Q: What does r²SCAN+rVV10 give for m-tantalum trisulphide (temp. 300 K) (remark: metallic, and in good metals electrons carry most of the heat; the lattice part leaves out scattering by electrons, so may be too high)?
A: The lattice component of thermal conductivity (κl) is 7.2 W/(m·K), the lattice thermal conductivity κ_pure of isotopically pure material is 7.3 W/(m·K), the lattice thermal conductivity κL for 100 nm grains is 4.5 W/(m·K), the lattice heat diffusivity is 3.7 mm²/s, the CV is 1.93 MJ/(m³ K) and the heat-capacity-weighted anharmonic phonon linewidth as a percentage of frequency is 0.92.

Task: estimate the r²SCAN+U result for Mn2P5O15 in P2/c, No. 13.
Answer: volume magnetization μ0M 0.38 T and P(EF) 100 %